Computed values

With HSE06 hybrid DFT, we obtain for F on O's site next to Ga on Al's site in theta-Al2O3 (C2/m) (remark: shallow levels aren't counted) a highest stable charge of 1 e and a lowest stable charge of -1 e.